PET-MAD-S 1.6 (machine-learned potential) predicts that In5GaAs6 [Cm] has a cell volume (24 atoms) of 657.9 Å³ and a volume per atom of 27.41 Å³.
r2SCAN meta-GGA gives NbSi2N4 [R3m] a volume of the conventional unit cell (hexagonal axes) of 231.6 Å³ and a number of atoms in the cell of 21.